When a (100)-oriented surface of orthorhombic Ba4 Ga1 O1 in Pmn2<sub>1</sub>, orthorhombic (t<sub>film</sub> = 10.6 Å) is calculated with optB88-vdW, the electronic DOS in a window of about ±0.2 eV centered on the Fermi energy is 0.536 states/eV per atom. When hexagonal Al2 Ga1 La2 Pb1 in P-6m2, hexagonal is calculated with HSE06, the electronic DOS in a window of about ±0.2 eV centered on the Fermi energy is 0.341 states/eV per atom. When orthorhombic Mo1 Nb1 W5 in Fmm2, orthorhombic ((010)-plane biaxial strain: -2%) is calculated with PBEsol, the electronic DOS in a window of about ±0.2 eV centered on the Fermi energy is 0.430 states/eV per atom, the energy relative to the unstrained structure is 22.09 meV per atom and the average in-plane stress (tensile positive) is -11.50 GPa. When trigonal Cu2 La1 Li1 Ni2 in P-3m1, trigonal ((10-10)-plane biaxial strain: +2%) is calculated with HSE06, the electronic DOS in a window of about ±0.2 eV centered on the Fermi energy is 0.389 states/eV per atom.